DFT results

Within Kwant, on bands from HSE06 with spin-orbit coupling, GaO6SbSr2 (space group I4/m) (remark: or more) is found to have a zero-bias specific tunnel resistance of 5 log₁₀ of Ω cm².